Calculated properties

Calculations on a cubic TiW(110) [bcc (110)]/cubic SiGe(110) stack with r²SCAN+rVV10 yield a shortest distance across of 2.45 Å and an interface dipole of -0.25 eV. Calculations on CaScAg2 in P4/mmm with GGA-PBEsol yield a density of 5.77 g/cm³, an energy above competing phases of 12 meV/atom and a states at Fermi level of 0.79 per eV per atom.